Calculated properties

r²SCAN+rVV10 run on Ba2Mn2Bi2O (P6_3/mmc, no. 194) finished: shear modulus = 27 GPa, elastic modulus = 68 GPa
DFT-r2SCAN run on UPS (P4/nmm, no. 129) finished: shear modulus = 59.3 GPa, elastic modulus = 147 GPa, Poisson's ratio (μ) = 0.24, crystallographic density D_x = 8.33 g/cm3, modulus of hydrostatic compression = 92.7 GPa, Ranganathan–Ostoja-Starzewski anisotropy index = 0.12
DFT-r2SCAN run on TiWO4 (P21/c) finished: shear modulus = 113.3 GPa, elastic modulus = 296 GPa
r²SCAN+rVV10 run on KInO2 (R-3m, no. 166) finished: shear modulus = 57 GPa, elastic modulus = 144 GPa
r²SCAN+rVV10 run on InGeAsO6 (P-31c) finished: shear modulus = 102 GPa, elastic modulus = 262 GPa
DFT-r2SCAN run on ScSi (Pnma, no. 62) finished: shear modulus = 80.1 GPa, elastic modulus = 192 GPa, Poisson's ratio (μ) = 0.20, crystallographic density D_x = 3.36 g/cm3, modulus of hydrostatic compression = 107 GPa, Ranganathan–Ostoja-Starzewski anisotropy index = 0.20; vs lab value: ScSi (CrB type, Cmcm): density 3.36 g/cm³
DFT-r2SCAN run on MgZn2-type LuOs2 finished: shear modulus = 59.2 GPa, elastic modulus = 164 GPa, Poisson's ratio (μ) = 0.39, crystallographic density D_x = 17.8 g/cm3, modulus of hydrostatic compression = 239 GPa, Ranganathan–Ostoja-Starzewski anisotropy index = 0.04
DFT-r2SCAN run on RhSn (P2_13, no. 198) finished: shear modulus = 63 GPa, elastic modulus = 166 GPa
r²SCAN+rVV10 run on LiCuIn2Te4 (I-42m, no. 121) finished: shear modulus = 16 GPa, elastic modulus = 43 GPa
DFT-r2SCAN run on n = 3 Ruddlesden–Popper Sr4Ti3O10 finished: shear modulus = 99 GPa, elastic modulus = 247 GPa
DFT-r2SCAN run on SrPt3P (P4/nmm, no. 129) finished: shear modulus = 58.2 GPa, elastic modulus = 154 GPa, Poisson's ratio (μ) = 0.32, crystallographic density D_x = 12.7 g/cm3, modulus of hydrostatic compression = 141 GPa, Ranganathan–Ostoja-Starzewski anisotropy index = 0.10
DFT-r2SCAN run on YZr2Se (P4/nmm, no. 129) finished: shear modulus = 42 GPa, elastic modulus = 108 GPa
DFT-r2SCAN run on EuAg4In8 (I4/mmm, no. 139) finished: shear modulus = 19.1 GPa, elastic modulus = 51.9 GPa, Poisson's ratio (μ) = 0.36, crystallographic density D_x = 8.44 g/cm3, modulus of hydrostatic compression = 59.8 GPa, Ranganathan–Ostoja-Starzewski anisotropy index = 0.11
DFT-r2SCAN run on LaPt2O4 (I41/a) finished: shear modulus = 39.7 GPa, elastic modulus = 110 GPa, Poisson's ratio (μ) = 0.39, crystallographic density D_x = 10.7 g/cm3, modulus of hydrostatic compression = 156 GPa, Ranganathan–Ostoja-Starzewski anisotropy index = 6.2
r²SCAN+U run on MgMnF6 (R-3, no. 148) finished: shear modulus = 38 GPa, elastic modulus = 82 GPa
r²SCAN+rVV10 run on MnSb2N4H8S4 (C2/c, no. 15) finished: shear modulus = 16.0 GPa, elastic modulus = 40.8 GPa, Poisson's ratio (μ) = 0.28, crystallographic density D_x = 3.28 g/cm3, modulus of hydrostatic compression = 28.5 GPa, Ranganathan–Ostoja-Starzewski anisotropy index = 1.1